Simulation summary

cubic ScTi$_{3}$N$_{4}$ (Pm-3m) was studied in DFT-PBEsol, where its unit-cell volume equals 77.71 Å³, its number of formula units Z equals 1 and its volume per atom equals 9.713 Å³.

Within WC, tetragonal Li$_{6}$LaSc (P4/mmm) is found to have a unit-cell volume of 178.8 Å³ and a number of formula units Z of 1.

Within PET-OMat-S (machine-learned potential), trigonal Se (P3121) is found to have a unit-cell volume (3 atoms) of 89.54 Å³ and a volume per atom of 29.85 Å³.

monoclinic ZnCdIn$_{2}$Ga$_{2}$Se$_{4}$Te$_{4}$ (C2) was studied in PET-OMat-S (machine-learned potential), where its unit-cell volume equals 878.8 Å³ and its number of formula units Z equals 2.

Within PET-OMat-S (machine-learned potential), orthorhombic tantalum pentoxide (Ta$_{2}$O$_{5}$) (Pmm2) is found to have a unit-cell volume of 179.0 Å³ and a number of atoms in the cell of 14.

Within PET-OMat-S (machine-learned potential), Heusler VMn$_{2}$Al (Fm-3m) is found to have a unit-cell volume (Z = 4) of 196.7 Å³.

Within DFT-PBEsol, orthorhombic W$_{3}$Ag$_{2}$ (Fmmm) is found to have a unit-cell volume (Z = 4) of 321.1 Å³.

tetragonal BaIr$_{2}$P$_{2}$ (I4/mmm) was studied in DFT-PBEsol, where its unit-cell volume (10 atoms) equals 194.0 Å³.

Within DFT (r2SCAN), Na3Ba3Sb2Bi (P-62m) is found to have a unit-cell volume of 324.1 Å³ and a number of formula units Z of 1.

monoclinic Mo$_{5}$Ni (C2/m) was studied in MACE-MPA-0 (machine-learned potential), where its unit-cell volume equals 180.9 Å³ and its number of formula units Z equals 2.

Within SevenNet-l3i5 (machine-learned potential), orthorhombic ZrTa$_{2}$C (Cmmm) is found to have a unit-cell volume (Z = 2) of 134.1 Å³.

Within PBEsol+D3, tetragonal Ga$_{5}$AsSb$_{4}$ (I-4) is found to have a unit-cell volume of 545.4 Å³ and a number of formula units Z of 2.

Within DFT-PBE, Mn6Ni4Zn3 (I-43m) is found to have a unit-cell volume of 690.0 Å³ and a number of formula units Z of 4.

Within DFT (r2SCAN), tetragonal Cu$_{2}$Cd$_{5}$InS$_{8}$ (P-42m) is found to have a unit-cell volume (Z = 1) of 371.2 Å³ and a volume per atom of 23.20 Å³.

monoclinic CaSnZn$_{2}$O$_{4}$ (P2/m) was studied in DFT (r2SCAN), where its unit-cell volume equals 98.56 Å³ and its number of atoms in the cell equals 8.

Within PET-MAD-S 1.6 (machine-learned potential), rhombohedral Sc$_{6}$WO$_{12}$ (R-3) is found to have a unit-cell volume (hexagonal axes, 57 atoms) of 645.0 Å³.